Computed values

| crystal | symmetry | method | film k at 532 nm | n_film(532 nm) |
|---|---|---|---|---|
| La2ZrTiO4N2 | P21 | r²SCAN with the gap of HSE06, with independent particles | 0.00 | 2.65 |